{"formula": "Ba₄Sr", "sg": "R3̄m", "xc": "r2SCAN", "ρ × λ (worst axis) [×10⁻¹⁶ Ω m²]": 54.2, "degree of spin polarization of the current [%]": 19}
{"formula": "NiPtP", "sg": "Pmn21", "xc": "r2SCAN", "ρ × λ (worst axis) [×10⁻¹⁶ Ω m²]": 21.3}
{"formula": "La₂NiRh₃", "sg": "R3̄m", "xc": "r2SCAN", "ρ × λ (worst axis) [×10⁻¹⁶ Ω m²]": 19.7}
{"formula": "Zr4AuC2Sb", "sg": "P-6m2", "xc": "r2SCAN", "ρ × λ (worst axis) [×10⁻¹⁶ Ω m²]": 22.0}
{"formula": "La₂MnIr₃Ge₄", "sg": "P4̄m2", "xc": "r2SCAN", "ρ × λ (worst axis) [×10⁻¹⁶ Ω m²]": 89.9}
{"formula": "Hf₂Pt₃", "sg": "Cmcm", "xc": "r2SCAN", "ρ × λ (worst axis) [×10⁻¹⁶ Ω m²]": 19.1}
{"formula": "Fe₂GaAl", "sg": "I4/mmm", "xc": "r2SCAN", "ρ × λ (worst axis) [×10⁻¹⁶ Ω m²]": 20.9}
{"formula": "MgPd6Zn5", "sg": "Cmmm", "xc": "r2SCAN", "ρ × λ (worst axis) [×10⁻¹⁶ Ω m²]": 16.4}
{"formula": "Ta₂AuAl₃", "sg": "P6₃/mmc", "xc": "r2SCAN", "ρ × λ (worst axis) [×10⁻¹⁶ Ω m²]": 46.9}
{"formula": "TbCu2Ge2", "sg": "I4/mmm", "xc": "r2SCAN", "ρ × λ (worst axis) [×10⁻¹⁶ Ω m²]": 18.0}
{"formula": "Y₅IrTe₄", "sg": "I4/mmm", "xc": "r²SCAN+rVV10", "ρ × λ (worst axis) [×10⁻¹⁶ Ω m²]": 172}
{"formula": "Sc2MgPd2", "sg": "Immm", "xc": "r2SCAN", "ρ × λ (worst axis) [×10⁻¹⁶ Ω m²]": 22.1}
{"formula": "Sr₂AuIn₂", "sg": "C2/m", "xc": "r2SCAN", "ρ × λ (worst axis) [×10⁻¹⁶ Ω m²]": 54.7}
{"formula": "Th₆RuTe₂", "sg": "P6̄2m", "xc": "r²SCAN+rVV10", "ρ × λ (worst axis) [×10⁻¹⁶ Ω m²]": 22.8}
{"formula": "PbBi₆O₁₂", "sg": "R3̄", "xc": "r2SCAN", "ρ × λ (worst axis) [×10⁻¹⁶ Ω m²]": 67.4, "degree of spin polarization of the current [%]": -85}
{"formula": "Ca4As2N", "sg": "I4/mmm", "xc": "r2SCAN", "ρ × λ (worst axis) [×10⁻¹⁶ Ω m²]": 45.7}